First-principles data

tetragonal YHfSb (I4/mmm) | GGA-PBEsol | unit cell volume (12 atoms) 289.6 Å³
monoclinic ordered Si$_{0.5}$Ge$_{0.125}$Sn$_{0.375}$ (P2) | r²SCAN | unit cell volume (8 atoms) 203.9 Å³
monoclinic BaSrCo$_{4}$O$_{6}$ (C2/m) | HSE | unit cell volume (24 atoms) 335.4 Å³
tetragonal calcium titanium trioxide (I4/mcm) | GGA-PBE | unit cell volume (20 atoms) 229.1 Å³
Ca2Os2Ge2C (C2/m) | PET-OMat-S (machine-learned potential) | unit cell volume (Z = 2) 258.3 Å³
monoclinic Cs$_{2}$Cu$_{2}$Te$_{7}$Se (P2$_{1}$) | r2SCAN+rVV10 | unit cell volume (24 atoms) 816.7 Å³
monoclinic Ni$_{4}$Au$_{2}$Ag$_{3}$ (C2/m) | PET-OMat-S (machine-learned potential) | unit cell volume (Z = 2) 262.5 Å³
BaRh3Zn2 (P6/mmm) | r²SCAN | unit cell volume 108.4 Å³ | number of formula units Z 1 | volume per atom 18.07 Å³
Ni5Ir4 (I4/mmm) | r²SCAN | unit cell volume (Z = 2) 221.9 Å³
orthorhombic CsInCl$_{2}$ (Cmcm) | GGA-PBE | unit cell volume (Z = 4) 606.6 Å³
rhombohedral Au$_{2}$In$_{3}$Sb (R3m) | PET-OMat-S (machine-learned potential) | unit cell volume (hexagonal axes, 18 atoms) 457.7 Å³ | volume per atom 25.43 Å³
NbIrCu4 (F-43m) | r²SCAN | unit cell volume (Z = 4) 303.1 Å³
orthorhombic TiNiGeV (Pmn2$_{1}$) | GGA-PBEsol | unit cell volume (Z = 2) 107.2 Å³ | volume per atom 13.40 Å³
In3GaBN5 (R3m) | PET-OMat-S (machine-learned potential) | unit cell volume (hexagonal axes, Z = 3) 395.9 Å³
Sc2TcO5 (P-1) | r²SCAN | unit cell volume (16 atoms) 192.8 Å³
wurtzite zinc monosulfide (P6$_{3}$mc) | GGA-PBEsol | unit cell volume 77.00 Å³ | number of formula units Z 2
tetragonal Nb$_{3}$AuZn (I4mm) | r²SCAN | unit cell volume (Z = 2) 171.0 Å³
cubic Li$_{3}$VS$_{4}$ (P$\bar{4}$3m) | GGA-PBEsol | unit cell volume (Z = 1) 208.0 Å³
hexagonal Ru$_{2}$Co (P$\bar{6}$2m) | vdW-DF2 | unit cell volume (Z = 2) 82.20 Å³ | volume per atom 13.70 Å³
YCoS3 (Pm-3m) | PET-OMat-S (machine-learned potential) | unit cell volume 89.59 Å³ | number of formula units Z 1
trigonal Zr$_{4}$Nb$_{2}$CN$_{5}$ (P$\bar{3}$m1) | GGA-PBEsol | unit cell volume 137.4 Å³ | number of atoms in the cell 12
orthorhombic nickel monogermanide (Pnma) | HSE12s | unit cell volume 104.5 Å³ | number of formula units Z 4
NiTa2O6 (P42/mnm) | PBE+U | unit cell volume 209.7 Å³ | number of atoms in the cell 18
orthorhombic calcium dibromide | r²SCAN | unit cell volume (Z = 2) 198.4 Å³
orthorhombic Sc$_{2}$BC$_{2}$F (Pnma) | r²SCAN | unit cell volume (Z = 4) 292.3 Å³
cubic Cs$_{2}$FeInF$_{6}$ (Fm$\bar{3}$m) | r²SCAN | unit cell volume (Z = 4) 768.4 Å³
hexagonal Ni$_{8}$In$_{3}$Bi (P$\bar{6}$m2) | vdW-DF-C09 | unit cell volume (12 atoms) 168.5 Å³
rhombohedral YIn(BO$_{3}$)$_{2}$ (R$\bar{3}$) | r2SCAN+rVV10 | unit cell volume (hexagonal axes, Z = 3) 332.4 Å³ | volume per atom 11.08 Å³
Hf4S4SeTe3 (R3m) | GGA-PBEsol | unit cell volume (hexagonal axes) 928.6 Å³ | number of formula units Z 3 | volume per atom 25.80 Å³
Ni12Ge4BTe7 (R3m) | r²SCAN | unit cell volume (hexagonal axes) 1344 Å³ | number of formula units Z 3
AlGa3Sb3As (Pm) | r2SCAN+SOC | unit cell volume (8 atoms) 219.0 Å³ | volume per atom 27.38 Å³
rhombohedral octalithium plumbate (R$\bar{3}$) | SevenNet-0 (machine-learned potential) | unit cell volume (hexagonal axes, 45 atoms) 430.9 Å³